[r2SCAN] Ca4HfAs4 (C2/m): calculated density = 4.54 g/cc, energy relative to competing phases = 110 meV atom⁻¹, cohesive energy per atom = 4.17 eV/atom, electronic DOS g(E_F) = 0.02 per eV per atom
[r2SCAN] Sr2AuZn3Sn4 (P-4m2, #115): calculated density = 7.06 g/cc
[r2SCAN] AgGeF5 (C2/c): calculated density = 4.40 g/cc, energy relative to competing phases = -26 meV atom⁻¹, cohesive energy per atom = 3.84 eV/atom
[r2SCAN] half-Heusler LiZnAs (F-43m, #216), +2% uniaxial strain along [110]: calculated density = 4.689 g/cc, average nearest-neighbor distance ⟨d_NN⟩ = 2.552 Å, shortest Li–neighbor distance in the first coordination shell = 2.555 Å, largest Li–ligand distance in the first coordination shell = 2.581 Å, strain averaged over the two transverse directions = -0.363 %; vs lab value: unstrained LiZnAs (zincblende, F-43m): density 4.58 g/cm³
[r2SCAN+U] Ruddlesden–Popper Sr3V2O7 (I4/mmm, #139): calculated density = 5.24 g/cc
[r2SCAN+rVV10] LaBiTe (Pnma, #62): calculated density = 8.01 g/cc, cohesive energy per atom = 4.46 eV/atom
[r2SCAN] Ca2Ni4AlSn3 (P-4m2, #115): calculated density = 6.13 g/cc
[r2SCAN+rVV10] a-As14Te34Se52: mass density (ρ) = 4.983 g/cc, average coordination number Z = 2.247, average bond length = 2.553 Å
[r2SCAN] YPd6Hg5 (Cmmm, #65): calculated density = 13.34 g/cc, energy relative to competing phases = 27 meV atom⁻¹, cohesive energy per atom = 2.98 eV/atom, electronic DOS g(E_F) = 0.30 per eV per atom
[a learned potential] amorphous 27.4Y2O3·47.1SiO2·25.5MgO: mass density (ρ) = 3.893 g/cc, total atomic number density = 76.867 atoms/nm³, mean cation co-ordination number = 5.368
[r2SCAN+U] LuCrO3 (Pnma): calculated density = 8.58 g/cc, energy relative to competing phases = -33 meV atom⁻¹
[r2SCAN] Zn3InGaO6 (R3m, #160): calculated density = 6.11 g/cc, energy relative to competing phases = 15 meV atom⁻¹, cohesive energy per atom = 4.19 eV/atom
[r2SCAN] BaSrMgZnSi2 (Pmm2, #25), 1 + 1 superlattice: calculated density = 3.996 g/cc, average nearest-neighbor distance ⟨d_NN⟩ = 2.914 Å, lattice parameter a = 4.478 Å, b-axis length = 4.499 Å, lattice parameter c = 7.648 Å, average distance from Mg to its 4 nearest neighbors = 2.722 Å
[r2SCAN+rVV10] BiRuTaO7 (C2): calculated density = 7.24 g/cc, energy relative to competing phases = 177 meV atom⁻¹, cohesive energy per atom = 5.44 eV/atom, electronic DOS g(E_F) = 0.25 per eV per atom
[r2SCAN] W64Mo36 metallic glass (remark: a learned potential made the glass; some cells are partly ordered): mass density (ρ) = 15.4 g/cc
[r2SCAN+rVV10] a-Hf0.34Al0.31Si0.29La0.06O1.483N0.222 (remark: a learned potential made the glass): mass density (ρ) = 5.52 g/cc
[r2SCAN] Ti5Sb3 (Pnma, #62): calculated density = 6.56 g/cc
[r2SCAN+rVV10] Tl2CuVSe4 (C2/c): calculated density = 6.69 g/cc, cohesive energy per atom = 3.68 eV/atom
[r2SCAN] Ba2TiSiP4 (P-4m2, #115): calculated density = 4.06 g/cc, energy relative to competing phases = 263 meV atom⁻¹, cohesive energy per atom = 4.20 eV/atom, electronic DOS g(E_F) = 0.04 per eV per atom
[r2SCAN+rVV10] Au2HfS3 (P-1, #2): calculated density = 8.27 g/cc, energy relative to competing phases = 115 meV atom⁻¹, cohesive energy per atom = 4.74 eV/atom
[r2SCAN] Fe4Co4C (I4/mmm): calculated density = 7.87 g/cc, energy relative to competing phases = 242 meV atom⁻¹, cohesive energy per atom = 4.97 eV/atom, electronic DOS g(E_F) = 0.74 per eV per atom
[r2SCAN+rVV10] Pb2InGaTe5 (Pna21, #33): calculated density = 6.56 g/cc, energy relative to competing phases = 30 meV atom⁻¹, cohesive energy per atom = 3.13 eV/atom
[r2SCAN] Ca2NiRh3Sb4 (P-4m2, #115): calculated density = 7.36 g/cc
[r2SCAN+rVV10] ScZr3N5 (C2/m, #12): calculated density = 5.98 g/cc, energy relative to competing phases = 23 meV atom⁻¹, cohesive energy per atom = 7.07 eV/atom
[r2SCAN] Sc2MnNi3 (P63/mmc): calculated density = 6.26 g/cc, energy relative to competing phases = -12 meV atom⁻¹, cohesive energy per atom = 4.64 eV/atom, electronic DOS g(E_F) = 0.53 per eV per atom
[r2SCAN+rVV10] amorphous 25In2O3·46.2ZnO·28.7ZrO2 (remark: a learned potential made the glass): mass density (ρ) = 6.02 g/cc
[r2SCAN+rVV10] CsSc2Hf2N5 (C2/m, #12), no spin: calculated density = 6.68 g/cc, cohesive energy per atom = 6.48 eV/atom
[r2SCAN] Sc2InC MAX phase: calculated density = 4.85 g/cc, energy relative to competing phases = 4 meV atom⁻¹, cohesive energy per atom = 5.20 eV/atom, electronic DOS g(E_F) = 0.26 per eV per atom
[r2SCAN] Ca2SnO4 (Pbam, #55): calculated density = 4.79 g/cc, energy relative to competing phases = -26 meV atom⁻¹, cohesive energy per atom = 5.42 eV/atom
[r2SCAN+rVV10] Ni6Cu2Ge7Si (Pm, #6): calculated density = 7.85 g/cc, cohesive energy per atom = 4.62 eV/atom, electronic DOS g(E_F) = 0.337 per eV per atom
[r2SCAN+rVV10] amorphous 35.3La2O3·33.1HfO2·23ZrO2·8.6Sc2O3 (remark: a learned potential made the glass): mass density (ρ) = 6.54 g/cc
[r2SCAN] trirutile ZnTa2O6: calculated density = 8.42 g/cc, energy relative to competing phases = 7 meV atom⁻¹, cohesive energy per atom = 6.61 eV/atom